According to LDA, SnIn$_{2}$ [Fm-3m, No. 225] (cell parameters taken from AuIn$_{2}$) has a theoretical band gap of 0.00 eV. According to r2SCAN+SOC, Mo6C5 [C2/m] has a theoretical band gap of 0.00 eV. At the r²SCAN level, EuCu$_{2}$Si$_{2}$ [I4/mmm, No. 139] shows a shear modulus of 68 GPa and a Young's modulus of 166 GPa. According to optB88-vdW, CsCl-type HfRu has a density of states within about 0.2 eV of the Fermi level of 0.247 states/eV per atom and a mean Fermi velocity of 6.733 10⁵ m/s. At the PET-MAD-S 1.6+D3(BJ) (machine-learned potential) level, an ultrathin sheet of ZnGeBr$_{6}$ [R3, No. 146] (5-layer) shows a cleavage energy of 0.22 J/m2. According to r²SCAN, K$_{4}$TiSiS$_{6}$ [Cm, No. 8] has a volume of 28.1 Å³/atom. At the r²SCAN level, benitoite-type BaTiGe$_{3}$O$_{9}$ shows a hydrostatic piezoelectric coefficient of 0.0 pC/N, a largest piezoelectric shear coefficient of 2.1 pC/N and a largest coupling of a shear thickness vibration of 0.2 %. According to GGA-PBEsol, B3P2N [Imm2] (remark: doubtful) has a mean electronic relative permittivity of 8.696 and a long-wavelength refractive index (mean over directions) of 2.949. According to r2SCAN+rVV10, beta-SrBr2 [Fm-3m] has a density of 4.14 g/cm³, an energy above competing phases of 19 meV/atom and a cohesive energy of 4.04 eV/atom. Measurements on SrBr2 (P4/n) find a density of 4216 kg/m³ (297 K) and a cohesive energy of 3.83 eV per atom (heats of formation). According to PET-OMat-S (machine-learned potential), B$_{2}$NP [P3m1, No. 156] has a lowest optical phonon at the zone centre (negative if imaginary) of 269.0 cm⁻¹. At the r²SCAN level, Ca(ClO$_{2}$)$_{2}$ (calcium chlorite) [C2/m, No. 12] shows an energy of formation of -0.87 eV/atom. In the lab, Ca(ClO2)2 (phase not stated) shows a formation enthalpy of -162.1 kcal/mol (298 K). At the HSE06@PBE level, an ultrathin sheet of ZrNBr (zirconium nitride bromide) [Pmmn, No. 59] (1 monolayer) shows a surface electron affinity of 3.90 eV.